- Cr1 Ru3 in P63/mmc, hexagonal: PBEsol unit-cell volume 102.9 Å³, number of atoms in the cell 8